First-principles data

calcium vanadium oxide (CaVO3) (No. 12) by r²SCAN -> magnetisation 0.22 T, spin polarisation at Fermi level 100 %